First-principles data

## Ti-Ir-Pt-Au compound TiIrPtAu (Pmmm, #47)
r²SCAN results
conventional cell volume: 61.13 Å³
number of formula units Z: 1
volume per atom: 15.28 Å³

## BaNbO3 (barium niobium oxide) (P63/mmc, #194)
r²SCAN results
unit cell volume: 425.1 Å³
number of atoms in the cell: 30

## Hf2TiGeC4 (P3m1, #156)
WC results
unit cell volume (8 atoms): 113.2 Å³
volume per atom: 14.16 Å³

## Co-Ru-Pt-Ni compound CoRuPt2Ni3 (Imm2, #44)
r²SCAN results
unit-cell volume (Z = 2): 176.9 Å³
volume per atom: 12.63 Å³

## Ti3Si (Pmmn)
r²SCAN results
volume of the conventional unit cell (8 atoms): 123.5 Å³
volume per atom: 15.44 Å³

## GaInAlN3 (gallium indium aluminum nitride) (P3m1, #156)
AM05 results
cell volume (6 atoms): 60.32 Å³

## Mg5SeTe4 (I-4m2)
MACE-MPA-0 (machine-learned potential) results
conventional cell volume: 653.1 Å³
number of formula units Z: 2
volume per atom: 32.65 Å³

## Sc2O2Se (I4/mmm, #139)
r²SCAN results
unit cell volume: 147.6 Å³
number of formula units Z: 2
volume per atom: 14.76 Å³

## In3TlSb2Bi2 (Cm, #8)
LDA results
cell volume (16 atoms): 570.8 Å³

## D022 vanadium trialuminide
LAK results
unit cell volume: 116.9 Å³
number of atoms in the cell: 8

## TmCuTe2 (P3m1)
r2SCAN+rVV10 results
volume of the unit cell (4 atoms): 108.1 Å³

## Fe2Ge (iron germanide) (P6/mmm, #191)
r²SCAN results
unit cell volume: 88.14 Å³
number of formula units Z: 2

## Sc-Au-Sn compound Sc2AuSn (P21/m, #11)
r²SCAN results
conventional cell volume (Z = 2): 176.4 Å³

## Cs4Mg2SnSi (cesium magnesium tin silicide) (Amm2, #38)
HSE06 results
unit cell volume: 728.6 Å³
number of formula units Z: 2
volume per atom: 45.54 Å³

## Ti3B3N (Cmcm, #63)
r²SCAN results
volume of the unit cell (28 atoms): 263.5 Å³

## Ag-Cu-Sn compound AgCuSn (Pmc21, #26)
PET-OMat-S (machine-learned potential) results
conventional cell volume: 114.1 Å³
number of formula units Z: 2